First-principles data

compound; symmetry; method; magnetic moment per formula unit [μB]
trigonal BaSr2GeBr2; P-3m1, #164; r²SCAN+rVV10; 0.00